Compound & Symmetry & Case & Theory & Result \\
\hline
CaPd$_2$Al$_{10}$ & #63 & - & r²SCAN & principal component of the electric field gradient at the calcium site -0.61 ×10²¹ V/m²; EFG asymmetry parameter η at the Ca site 0.84; magnitude of e²qQ/h at the Ca site 0.599 MHz; highest NQR transition frequency for Ca 0.119 MHz; principal component of the electric field gradient at the palladium site 1.41 ×10²¹ V/m²; EFG asymmetry parameter η at the Pd site 0.88 \\
Nb$_2$TeSe$_3$ & #156 & - & r2SCAN+rVV10 & volume dependence of the magnetic moment, ∂ln m/∂ln V 0.89; bulk modulus B 32.8 GPa \\
Sr$_2$RuGa & #160 & +1.5% (0001) biaxial strain, out-of-plane dimension fixed & GGA-PBEsol & density of electronic states g(E) within roughly 0.2 eV on either side of the Fermi level 0.842 states/eV per atom; mean magnitude of the group velocity on the Fermi surface 3.420 10⁵ m/s; strain energy E$_s$ 5.257 meV per atom; average in-plane stress (σ$_{xx}$ + σ$_{yy}$)/2 (tensile > 0) 1.647 GPa \\
CaSn$_2$Bi$_2$(001) surface & #63 & 6.9 Å thin film & GGA-PBEsol & surface energy 0.60 J m⁻² \\